Within r²SCAN, Ca2TaZrO6 (space group R3) is found to have a volume of the conventional unit cell (hexagonal axes) of 386.6 Å³, a number of formula units Z of 3 and a volume per atom of 12.89 Å³.
Within r²SCAN, ordered PtPdGe0.5Si1.5 (space group Pm) is found to have a unit cell volume of 122.5 Å³ and a number of atoms in the cell of 8.
Within r²SCAN+rVV10, Cu2Al2Se3S (space group C2) is found to have a cell volume of 328.2 Å³ and a number of formula units Z of 2.
Within r²SCAN, BaFeRuO6 (space group P312) is found to have a cell volume V of 127.9 Å³ and a number of atoms in the cell of 9.